CoCr2TiO6 (R3); r²SCAN+U; O 2p electron count per atom (filled states) 5.0; mean energy of the filled oxygen 2p states measured from the valence band edge -3.65 eV
La₃SbS₆ (Cmc2₁, #36); r²SCAN+rVV10; La 5d electron count per atom (filled states) 1.7; La 4f electron count per atom (filled states) 0.2; mean energy of the filled lanthanum 4f states measured from the valence band edge -1.56 eV; Sb 5s electron count per atom (filled states) 1.9; mean energy of the filled antimony 5s states measured from the valence band edge -8.21 eV; Sb 5p electron count per atom (filled states) 2.3
PdZn₂ (C2/c, #15); r2SCAN meta-GGA; Pd 4d electron count per atom (filled states) 9.6; occupied Pd 4d band center relative to the Fermi level -3.56 eV; Zn 3d electron count per atom (filled states) 10; occupied Zn 3d band center relative to the Fermi level -7.76 eV
cubic SrF₂ (Fm3̄m, #225); r2SCAN meta-GGA; F 2p electron count per atom (filled states) 5.8; mean energy of the filled fluorine 2p states measured from the valence band edge -0.77 eV
ScCuAl (Imma, #74); r2SCAN meta-GGA; Sc 3d electron count per atom (filled states) 1.9; occupied Sc 3d band center relative to the Fermi level -1.68 eV; Cu 3d electron count per atom (filled states) 9.7; occupied Cu 3d band center relative to the Fermi level -3.49 eV; Al 3p electron count per atom (filled states) 2.7; occupied Al 3p band center relative to the Fermi level -3.10 eV
Cr₂FeB₂ (Immm, #71); r2SCAN meta-GGA; Cr 3d electron count per atom (filled states) 5.1; occupied Cr 3d band center relative to the Fermi level -2.62 eV; Fe 3d electron count per atom (filled states) 6.8; occupied Fe 3d band center relative to the Fermi level -2.72 eV; B 2p electron count per atom (filled states) 2.6; occupied B 2p band center relative to the Fermi level -4.82 eV
LiSrP (P6₃/mmc, #194); r2SCAN meta-GGA; P 3p electron count per atom (filled states) 5.0; mean energy of the filled phosphorus 3p states measured from the valence band edge -1.33 eV
La3Ir2PtZn3 (P-62m); r2SCAN meta-GGA; La 5d electron count per atom (filled states) 2.4; occupied La 5d band center relative to the Fermi level -2.74 eV; La 4f electron count per atom (filled states) 0.2; occupied La 4f band center relative to the Fermi level -2.01 eV; Ir 5d electron count per atom (filled states) 8.2; occupied Ir 5d band center relative to the Fermi level -2.39 eV
LaRu₂SbN (Cmcm, #63); r2SCAN meta-GGA; La 5d electron count per atom (filled states) 2.0; occupied La 5d band center relative to the Fermi level -2.91 eV; La 4f electron count per atom (filled states) 0.2; occupied La 4f band center relative to the Fermi level -2.11 eV; Ru 4d electron count per atom (filled states) 7.2; occupied Ru 4d band center relative to the Fermi level -2.76 eV
TlY₂CuTe₄ (Cmcm, #63); r²SCAN+rVV10; Tl 6s electron count per atom (filled states) 1.9; mean energy of the filled thallium 6s states measured from the valence band edge -4.92 eV; Tl 6p electron count per atom (filled states) 1.0; Y 4d electron count per atom (filled states) 1.9; Cu 3d electron count per atom (filled states) 9.8; mean energy of the filled copper 3d states measured from the valence band edge -2.20 eV
C₁₀H₁₃BrN₂O₄ (P2₁, #4); r²SCAN+rVV10; C 2p electron count per atom (filled states) 2.7; mean energy of the filled carbon 2p states measured from the valence band edge -4.94 eV; H 1s electron count per atom (filled states) 0.6; mean energy of the filled hydrogen 1s states measured from the valence band edge -5.66 eV; O 2p electron count per atom (filled states) 4.4; mean energy of the filled oxygen 2p states measured from the valence band edge -3.69 eV
tetragonal tungsten bronze Ba₃TiTa₄O₁₅ (P4/mbm, #127); r2SCAN meta-GGA; Ba 5p electron count per atom (filled states) 5.9; mean energy of the filled barium 5p states measured from the valence band edge -10.81 eV; Ti 3d electron count per atom (filled states) 1.9; mean energy of the filled titanium 3d states measured from the valence band edge -3.17 eV; Ta 5d electron count per atom (filled states) 2.3; mean energy of the filled tantalum 5d states measured from the valence band edge -4.08 eV
NH₄RbBr₂ (I4₁/amd, #141); r2SCAN meta-GGA; Br 4p electron count per atom (filled states) 5.8; mean energy of the filled bromine 4p states measured from the valence band edge -0.36 eV
Mg₅Zn₄Ga (P4/mmm, #123); r2SCAN meta-GGA; Zn 3d electron count per atom (filled states) 10; occupied Zn 3d band center relative to the Fermi level -7.69 eV; Ga 4s electron count per atom (filled states) 1.6; occupied Ga 4s band center relative to the Fermi level -6.14 eV; Ga 4p electron count per atom (filled states) 3.1; occupied Ga 4p band center relative to the Fermi level -3.12 eV
Bi₄SnS₇ (Cm, #8); r²SCAN+rVV10; Bi 6s electron count per atom (filled states) 2.0; mean energy of the filled bismuth 6s states measured from the valence band edge -10.84 eV; Bi 6p electron count per atom (filled states) 2.2; Sn 5s electron count per atom (filled states) 1.8; mean energy of the filled tin 5s states measured from the valence band edge -5.41 eV; Sn 5p electron count per atom (filled states) 1.7
Ba₆SbS₂Cl₃ (C2/m, #12); r²SCAN+rVV10; S 3p electron count per atom (filled states) 5.4; occupied S 3p band center relative to the Fermi level -4.00 eV; Cl 3p electron count per atom (filled states) 5.8; occupied Cl 3p band center relative to the Fermi level -6.60 eV
Li2BeGeO4 (I-4); r2SCAN meta-GGA; Ge 4s electron count per atom (filled states) 0.6; mean energy of the filled germanium 4s states measured from the valence band edge -6.33 eV; Ge 4p electron count per atom (filled states) 1.0; mean energy of the filled germanium 4p states measured from the valence band edge -3.44 eV; O 2p electron count per atom (filled states) 5.1; mean energy of the filled oxygen 2p states measured from the valence band edge -1.75 eV
Pd14InSb (P4/mmm); r2SCAN meta-GGA; Pd 4d electron count per atom (filled states) 9.3; occupied Pd 4d band center relative to the Fermi level -2.51 eV; In 5s electron count per atom (filled states) 1.1; occupied In 5s band center relative to the Fermi level -6.48 eV; In 5p electron count per atom (filled states) 1.9; occupied In 5p band center relative to the Fermi level -3.79 eV
ordered Ag₇In₀.₅Ga₀.₅ (Amm2, #38); r2SCAN meta-GGA; Ga 4s electron count per atom (filled states) 1.4; occupied Ga 4s band center relative to the Fermi level -6.23 eV; Ga 4p electron count per atom (filled states) 2.6; occupied Ga 4p band center relative to the Fermi level -3.40 eV
Pd₆Cu₃In (P2₁/m, #11); r2SCAN meta-GGA; Pd 4d electron count per atom (filled states) 9.4; occupied Pd 4d band center relative to the Fermi level -2.58 eV; Cu 3d electron count per atom (filled states) 9.8; occupied Cu 3d band center relative to the Fermi level -2.03 eV; In 5s electron count per atom (filled states) 1.1; occupied In 5s band center relative to the Fermi level -6.31 eV
Yb₃ScO₆ (R3̄, #148); r2SCAN meta-GGA; Yb 5d electron count per atom (filled states) 1.2; mean energy of the filled ytterbium 5d states measured from the valence band edge -3.01 eV; Yb 4f electron count per atom (filled states) 13; mean energy of the filled ytterbium 4f states measured from the valence band edge -1.45 eV; Sc 3d electron count per atom (filled states) 1.2; mean energy of the filled scandium 3d states measured from the valence band edge -2.98 eV
Rb2TlBr5 (I4mm); r²SCAN+rVV10; Rb 4p electron count per atom (filled states) 6.0; mean energy of the filled rubidium 4p states measured from the valence band edge -9.77 eV; Tl 6s electron count per atom (filled states) 1.2; mean energy of the filled thallium 6s states measured from the valence band edge -5.89 eV; Tl 6p electron count per atom (filled states) 1.4; Br 4p electron count per atom (filled states) 5.5
Ba₂SrZn (P4mm, #99); r2SCAN meta-GGA; Ba 5p electron count per atom (filled states) 6.0; occupied Ba 5p band center relative to the Fermi level -14.59 eV; Zn 3d electron count per atom (filled states) 10; occupied Zn 3d band center relative to the Fermi level -7.15 eV
NbCrGe (P6̄2m, #189); r2SCAN meta-GGA; Nb 4d electron count per atom (filled states) 4.3; occupied Nb 4d band center relative to the Fermi level -2.44 eV; Cr 3d electron count per atom (filled states) 5.0; occupied Cr 3d band center relative to the Fermi level -2.13 eV; Ge 4s electron count per atom (filled states) 1.3; occupied Ge 4s band center relative to the Fermi level -9.77 eV